DFT results

formula; symmetry; system; theory; remark; formation energy ΔEf with the Fermi level at the center of the bandgap [eV]
BiMg₃N; Pm3̄m, no. 221; Mgᵢ defect, in the growth that favours it most; r2SCAN with HSE06 band edges; further charges may be stable; 4.25
Rh₂HgSe₄; Fd3̄m, no. 227; Se_{Hg} defect, in the growth that favours it most; r2SCAN with HSE06 band edges; further charges may be stable; 1.38
CaLaAgTe3; P21/m; La on Ca's site, in the growth that favours it most; r2SCAN+rVV10 with HSE06 band edges; -; 0.12
GeSe₂O₆; Pa3̄, no. 205; S_{O} defect, in the growth that favours it most; r2SCAN with HSE06 band edges; further charges may be stable; 3.29
zinc diarsenide (ZnAs₂); P4₃2₁2, no. 96; O_{As} defect, site 8b at 0.0 0.98 0.87, in the growth that favours it most; r2SCAN with HSE06 band edges; -; 2.37
Ca₃SeS₂; P3̄m1, no. 164; S_{Se} defect, in the growth that favours it most; r2SCAN with HSE06 band edges; -; -0.05
In₃BiS₄; Cc, no. 9; Bi_{In} defect, site 4a at 0.03 0.39 0.78, in the growth that favours it most; r2SCAN+rVV10 with HSE06 band edges; "further charges may be stable; From another starting structure this defect rearranged the whole cell, so a lower form exists, its energies are upper limits, and its levels may be wrong"; 0.29
berndtite (tin disulfide); P3̄m1, no. 164; S_{Sn} defect, in the growth that favours it most; r2SCAN+rVV10 with HSE06 band edges; further charges may be stable; 1.77
Cd₂AsCl₂; P2₁/c, no. 14; v_{As} defect, in the growth that favours it most; r2SCAN+rVV10 with HSE06 band edges; -; 1.77
Ga₄CdP₄S; R3m, no. 160; F_{S} defect, in the growth that favours it most; r2SCAN with HSE06 band edges; further charges may be stable; 0.84
CaGa2O4; P21/c; interstitial Ga, in the growth that favours it most; r2SCAN with HSE06 band edges; further charges may be stable; 0.06
pseudowollastonite-type barium germanate; C2/c, no. 15; K_{Ba} defect, site 4c at 0.25 0.25 0, in the growth that favours it most; r2SCAN with HSE06 band edges; further charges may be stable; 0.58
Be₂SrN₂; I4/mcm, no. 140; v_{N} defect, in the growth that favours it most; r2SCAN with HSE06 band edges; further charges may be stable; 0.58
MgNa₄TeO₆; C2, no. 5; v_{Na} defect, site 2a at 0 0 0, in the growth that favours it most; r2SCAN with HSE06 band edges; further charges may be stable; 0.90
alpha-magnesium silver antimonide; -; v_{Sb} defect, in the growth that favours it most; r2SCAN with HSE06 band edges; further charges may be stable; 1.65
AgCu2AsS4; I-42m; Cu vacancy, in the growth that favours it most; r2SCAN with HSE06 band edges; -; 0.01
In2Se3; Cc; In on Se's site, site 4a at 0.12 0.42 0.35, in the growth that favours it most; r2SCAN+rVV10 with HSE06 band edges; further charges may be stable; 1.02
Mg₂TeSe; Cm, no. 8; v_{Te} defect, site 2a at 0.67 0 0.53, in the growth that favours it most; r2SCAN+rVV10 with HSE06 band edges; further charges may be stable; 1.96
α-gallium phosphate; -; Al_{Ga} defect, in the growth that favours it most; r2SCAN with HSE06 band edges; Its formation energy is below zero at every Fermi level, so either the crystal takes up this defect in bulk, or a competing phase that would limit it isn't listed; -0.12
CdCu₂GeTe₂S₂; C2, no. 5; v_{Te} defect, in the growth that favours it most; r2SCAN with HSE06 band edges; further charges may be stable; 1.47
gallium vanadate (GaVO₄); Cmcm, no. 63; Gaᵢ defect, in the growth that favours it most; r2SCAN with HSE06 band edges; -; 0.69
CsPrS2; R-3m; Ho on Pr's site, in the growth that favours it most; r2SCAN+rVV10 with HSE06 band edges; -; 0.16
monoclinic gallium oxide; -; Sn_{Ga} defect, site 4i at 0.34 0 0.19, in the growth that favours it most; r2SCAN with HSE06 band edges; -; -0.75
AuCa₂Sb; Fm3̄m, no. 225; v_{Au} defect, in the growth that favours it most; r2SCAN+rVV10 with HSE06 band edges; -; 0.62